Computed values

cubic ordered Mg0.75Zn0.25S in P-43m; r²SCAN; mean atomic volume: 21.9 Å³ per atom